Compound; Space group; Functional; Result
lanthanum nickel aluminum germanide LaNiAl4Ge2; R-3m, rhombohedral; r2SCAN meta-GGA; "conventional cell volume (hexagonal axes) 467.8 Å³; number of atoms in the cell 24"
2H-copper indium oxide; P63/mmc, hexagonal; WC; "conventional cell volume 111.2 Å³; number of atoms in the cell 8; volume per atom 13.89 Å³"
intermetallic PtIr2Cu; P4/mmm, tetragonal; r2SCAN meta-GGA; conventional cell volume (4 atoms) 55.46 Å³
calcium tin oxide CaSn2O3; Pnma, orthorhombic; r2SCAN+D3(BJ); conventional cell volume (24 atoms) 430.6 Å³
cubic barium disilicide; -; DFT (PBEsol); "conventional cell volume 296.4 Å³; number of atoms in the cell 12"
ZnHgBe2SeTe3; Pmm2, orthorhombic; DFT (PBEsol); "conventional cell volume 199.8 Å³; number of formula units Z 1"
spinel tricobalt tetrasulfide; -; DFT (PBEsol); "conventional cell volume (56 atoms) 765.5 Å³; volume per atom 13.67 Å³"
zirconium niobium manganese boride ZrNbMn2B8; P2/m, monoclinic; r2SCAN meta-GGA; "conventional cell volume 209.3 Å³; number of formula units Z 2; volume per atom 8.720 Å³"
CsBO2 (cesium metaborate); R-3m, rhombohedral; r2SCAN+rVV10; conventional cell volume (hexagonal axes, 12 atoms) 239.4 Å³
manganese cobalt germanide MnCoGe; P63/mmc, hexagonal; DFT (PBEsol); "conventional cell volume (6 atoms) 70.38 Å³; volume per atom 11.73 Å³"
cesium gold oxide CsAuO2; Pnma, orthorhombic; r2SCAN+rVV10; "conventional cell volume 389.1 Å³; number of formula units Z 4; volume per atom 24.32 Å³"
scandium aluminum oxide Sc3AlO6; R-3, rhombohedral; r2SCAN+rVV10; "conventional cell volume (hexagonal axes) 655.2 Å³; number of formula units Z 6"